{"compound": "erbium ruthenium silicide (ErRu3Si2)", "space_group": "Imma", "system": "compare: mixture", "method": "RPBE", "remark": "4f moments left out", "largest magnetic moment on any atom in GGA-RPBE [μ_B]": 0.00}